Calculated properties

r2SCAN meta-GGA predicts that Rh₁₇S₁₅ (space group No. 221) has a shortest Rh–S distance of 2.28 angstrom.